DFT results

HSE12 run on Mg₂CaS₃ in C2/m finished: unit cell volume (Z = 4) = 463.3 Å³
HSE06 run on NaSbTe₂ in R3m finished: cell volume V (hexagonal axes, 12 atoms) = 383.9 Å³, volume per atom = 31.99 Å³